First-principles data

- Ga₇B₃ [Fm3̄]: r²SCAN magnetic moment 0.00 μB/formula unit
- CeTe [Pm-3m]: r²SCAN+rVV10 magnetic moment 1.9 μB/formula unit